DFT results

Crystal & Space group & Functional & Result \\
\hline
AgCuAl2Se4 & I-42m & HSE06 hybrid DFT & cell volume (Z = 2) 371.6 Å³; volume per atom 23.23 Å³ \\
Ga3In2As4Sb & R3m & DFT (PBEsol) & unit cell volume (hexagonal axes) 781.4 Å³; number of atoms in the cell 30 \\